r²SCAN+rVV10 gives Ag2 Ba1 S1 Se3 Si1 in P1, #1 a mean on-site interatomic force constant (IFC) for Ag of 50 N/m, a mean on-site interatomic force constant (IFC) for Ba of 60 N/m, a mean on-site interatomic force constant (IFC) for Si of 256 N/m, a mean on-site interatomic force constant (IFC) for Se of 122 N/m and a mean on-site interatomic force constant (IFC) for S of 130 N/m.